crystal  symmetry  method  result
ilmenite sodium antimonate  -  r2SCAN+rVV10  shear modulus 44 GPa; Young's modulus 113 GPa
Y5Sc4GaGe3  Cm  r²SCAN  shear modulus 39 GPa; Young's modulus 99 GPa
post-titanite CaGe2O5  -  r²SCAN  shear modulus 92 GPa; Young's modulus 234 GPa
Fe3WO6  Pa-3  r2SCAN+U  shear modulus 48 GPa; Young's modulus 128 GPa
C8H20Cu3N2O14P4  #2  r2SCAN+rVV10  shear modulus 16.8 GPa; Young's modulus 43.5 GPa; Poisson ratio 0.30; density 2.41 g/cm³; hydrostatic bulk modulus 31.2 GPa; universal anisotropy index 2.8
IrSnSrO6  #163  r²SCAN  shear modulus 42.6 GPa; Young's modulus 112 GPa; Poisson ratio 0.31; density 6.29 g/cm³; hydrostatic bulk modulus 86.7 GPa; universal anisotropy index 0.96
SnIn2GeP4  #42  r²SCAN  shear modulus 32.6 GPa; Young's modulus 82.1 GPa; Poisson ratio 0.26; density 4.69 g/cm³; hydrostatic bulk modulus 51.0 GPa; universal anisotropy index 1.4
Y2SiTe  #141  r²SCAN  shear modulus 42 GPa; Young's modulus 104 GPa
Zn2MgBaGe2  #164  r²SCAN  shear modulus 27.8 GPa; Young's modulus 71.5 GPa; Poisson ratio 0.29; density 5.52 g/cm³; hydrostatic bulk modulus 53.7 GPa; universal anisotropy index 3.0
BaZn2Al4  Cmmm  r²SCAN  shear modulus 22.6 GPa; Young's modulus 59.8 GPa; Poisson ratio 0.32; density 4.37 g/cm³; hydrostatic bulk modulus 54.5 GPa; universal anisotropy index 7.5
CrAg6F12  #148  r²SCAN  shear modulus 12.1 GPa; Young's modulus 34.2 GPa; Poisson ratio 0.42; density 5.65 g/cm³; hydrostatic bulk modulus 67.2 GPa; universal anisotropy index 0.10
Ni15Fe4Hf  #123  r²SCAN  shear modulus 103 GPa; Young's modulus 265 GPa; Poisson ratio 0.29; density 9.49 g/cm³; hydrostatic bulk modulus 208 GPa; universal anisotropy index 0.68